According to r²SCAN+rVV10, the (103) face of tetragonal (CO2)(SO2F2) in P42cm has a γ_surf of 0.1 J/m².
At the GGA-PBEsol level, the tetragonal Y3AlSi5(112) surface in I41md shows a γ_surf of 0.9 J/m².
At the r²SCAN level, the tetragonal Ni2MnGa(114) surface in I4/mmm shows a γ_surf of 2.0 J/m².
At the r²SCAN level, the tetragonal LaCu2P2(100) surface in I4/mmm (5.8-Å-thick slab) shows a γ_surf of 1.4 J/m².
At the HSE level, the rhombohedral YTi6Sn4(10-11) surface in R-3m (14.5-Å-thick slab) (remark: doubtful: it includes the strain energy of another functional's geometry) shows a γ_surf of 1.7 J/m².
At the r²SCAN level, the hexagonal LuTaP2(20-21) surface in P63/mmc shows a γ_surf of 1.5 J/m².
According to r²SCAN, the tetragonal LaY4In5(110) surface in P4/mmm (outermost layer LaY4In5, subsurface LaY4In5) has a γ_surf of 0.9 J/m².
According to r²SCAN, the (001) surface of Na4Ag2O in P4/nmm has a γ_surf of 0.3 J/m².
At the r²SCAN+rVV10 level, the cubic PbSe2(210) surface in Pa-3 shows a γ_surf of 0.4 J/m².
At the r²SCAN level, the Ho2Sn2O7 pyrochlore(111) surface (remark: may be polar) shows a γ_surf of 1.6 J/m².
According to r²SCAN+rVV10, the rhombohedral HgGa4As4Se(11-20) surface in R3m has a γ_surf of 0.7 J/m².
At the r²SCAN+rVV10 level, the (10-17) surface of RbCd4As3 in R-3m shows a γ_surf of 0.5 J/m².
According to GGA-PBEsol, the chalcopyrite ZnGeSb2(103) surface in I-42d has a γ_surf of 0.6 J/m².
At the r²SCAN+rVV10 level, the (130) surface of Rh3Te2 in Cmcm shows a γ_surf of 0.9 J/m².
At the r²SCAN level, the (100) face of YGG (Y3Ga5O12) (remark: may be polar) shows a γ_surf of 1.7 J/m².
At the r²SCAN level, the (111) surface of FeCo2Ni in P4/mmm shows a γ_surf of 2.4 J/m².